V3Pd on N-terminated diamond(110) was studied in r²SCAN with HSE06 band edges (remark: this method failed its lab check), where its ΦBn equals 2.57 eV and its ΦBp equals 2.73 eV.
Ra3Al2Ge2 (Immm) was studied in DFT (r2SCAN), where its mean Bader charge on radium atoms equals 1.16 e, its mean Bader charge on aluminum atoms equals 0.31 e and its mean Bader charge on germanium atoms equals -2.05 e.
Hole transport in orthorhombic MgSiO₃ (Pbcn, #60) was studied in HSE06 + SOC, where its largest ratio of power factor to scattering time at 300 K equals 8.1 ×10¹⁰ W/(m K² s), its largest ratio of power factor to scattering time at 600 K equals 11 ×10¹⁰ W/(m K² s) and its largest ratio of power factor to scattering time at 900 K equals 11 ×10¹⁰ W/(m K² s).
Within rVV10, trigonal SnMgTe₂ (P3m1, #156) is found to have a lowest optical phonon frequency at Γ (imaginary shown as negative) of 19.97 cm-1.